First-principles data

tetragonal Na<sub>2</sub>HgO<sub>2</sub> (sodium mercury oxide) [No. 139], substitutional fluorine on the oxygen site by r2SCAN with HSE06 band edges → ZPL position for hole capture by a center of charge 0 1.50 eV, Franck–Condon shift for hole capture at charge 0 1.00 eV, average phonon energy ⟨ħω⟩ for hole trapping at a defect of charge 0 33 meV, lower-bound Huang-Rhys factor for capture of a hole by the defect with charge 0 30.5, classical NMP hole-capture barrier (initial charge state 0) 0.06 eV
monoclinic Ba<sub>2</sub>Zr<sub>6</sub>O<sub>13</sub> (barium zirconium oxide) [No. 12] by r²SCAN → elastic constant C<sub>44</sub> 48.0 GPa, elastic constant C<sub>55</sub> 40.2 GPa, elastic constant C<sub>66</sub> 38.5 GPa, elastic constant C<sub>15</sub> 8.3 GPa, elastic constant C<sub>25</sub> 2.2 GPa, elastic constant C<sub>35</sub> 23.8 GPa
monoclinic LaCoB<sub>5</sub>O<sub>10</sub> [No. 14] by r2SCAN+U → ratio of bulk modulus to shear modulus 2.06, longitudinal sound velocity v<sub>L</sub> 7.83 km/s, transverse elastic wave velocity v<sub>t</sub> 4.25 km/s, Debye sound velocity v<sub>D</sub> 4.74 km/s, Θ<sub>D</sub> 670 K, minimum lattice thermal conductivity 2.0 W/m-K
monoclinic MgNi<sub>3</sub>P<sub>2</sub> (magnesium nickel phosphide) [No. 12] by r²SCAN → unscreened Drude plasma frequency ħω_p 2.70 eV, lowest bare plasma energy over all polarisations 2.26 eV, first (lowest) plasmon energy 19.71 eV, localized surface plasmon resonance quality factor −ε<sub>1</sub>/ε<sub>2</sub> at 633 nm 0.03, solar absorptivity of the opaque material 46 %, T<sub>lum</sub> (film thickness 10 nm) 29 %